compound  symmetry  theory  remark  result
BaGe5  #74  r2SCAN  -  magnetic moment per formula unit 0.00 μB
Li2CrMn3As3  C2/m  r2SCAN  -  magnetic moment per formula unit 0.00 μB
Cd3Tb  #63  PBE  4f moments left out  total spin moment per formula unit 0.00 μB
CuAu-ordered AlInAs2  -  r2SCAN+rVV10  -  magnetic moment per formula unit 0.00 μB